We ran r2SCAN+rVV10 with HSE06 band edges on Al on Si's site in AgCuZnSiTe4 (I-4) (in the growth that favours it most) and found that its formation energy with Fermi level at valence band top (charge 0) is 0.46 eV and its formation energy with Fermi level at valence band top (charge -1) is 0.50 eV.
We ran r2SCAN on a Rh-for-Pd substitution in MoSi2-type PdTi2 (1 in 9) and found that its lattice constant a is 3.099 Å, its lattice constant c is 9.898 Å, its mean distance from the doped site to its 8 nearest neighbours is 2.707 Å and its change in volume per atom is -0.532 %.
When the (001) surface of LaAsO4 (I41/a) (ending in 2 O over LaAs) is calculated with r2SCAN, the outer atoms move out from slab middle (O) is -0.05 Å.
We ran HSE06 + spin-orbit coupling on positive charge carriers (holes) in α-BeH2 (Ibam) and found that its Seebeck coefficient at 900 K (doping 1e+18 per cm³) is 798 μV/K, its Seebeck coefficient at 900 K (doping 1e+19 per cm³) is 600 μV/K, its Seebeck coefficient at 900 K (doping 1e+20 per cm³) is 402 μV/K and its Seebeck coefficient at 900 K (doping 1e+21 per cm³) is 209 μV/K.